| compound | space group | method | mean atomic volume at T = 300 K (r²SCAN, lattice vibrations included) [Å³/atom] |
|---|---|---|---|
| LaThCo₄B₄ | P4/mmm | r²SCAN, at 300 K with vibrations | 12.99 |
| BeWN₂ | R3m | r²SCAN, at 300 K with vibrations | 8.96 |